First-principles data

Sr-Ir-In compound SrIrIn (P4/nmm, tetragonal) | r2SCAN | unit cell volume 158.8 Å³ | number of formula units Z 2
berthierite (FeSb₂S₄) (Pnma, orthorhombic) | revPBE+D3 (remark: D3 may have made this false) | unit cell volume (Z = 4) 557.2 Å³ | volume per atom 19.90 Å³
spinel CuCr₂Te₄ | r2SCAN | unit cell volume 1406 Å³ | number of formula units Z 8 | volume per atom 25.11 Å³
NiCu3 (R-3m) | SevenNet-l3i5 (machine-learned potential) | unit cell volume (hexagonal axes) 138.9 Å³ | number of atoms in the cell 12 | volume per atom 11.57 Å³
Li-Cd compound Li₃Cd (Fm3̄m, cubic) | revPBE | unit cell volume (16 atoms) 307.1 Å³
Rb₂Li₂ZnCdSe₄ (C222, orthorhombic) | PBEsol+D3(BJ) | cell volume 467.5 Å³ | number of formula units Z 2
lead tin sulfide PbSn₄S₅ (R3̄m, rhombohedral) | PBEsol | cell volume V (hexagonal axes, Z = 3) 721.5 Å³
LuScO3 (R3m) | MACE-MPA-0 (machine-learned potential) | unit cell volume (hexagonal axes) 198.8 Å³ | number of formula units Z 3 | volume per atom 13.26 Å³
HgZnSe2 (R3m) | Stillinger-Weber (force field) | volume of the unit cell (hexagonal axes) 303.3 Å³ | number of atoms in the cell 12
Zr-Ti-Fe compound ZrTi₂Fe₉ (R3̄m, rhombohedral) | r2SCAN | volume of the unit cell (hexagonal axes) 485.3 Å³ | number of atoms in the cell 36 | volume per atom 13.48 Å³
La7Nb16N32 (Pm) | r2SCAN | unit cell volume 698.5 Å³ | number of atoms in the cell 55 | volume per atom 12.70 Å³
TiCoNiSi2 (I-4m2) | PBE | volume of the conventional unit cell 128.8 Å³ | number of atoms in the cell 10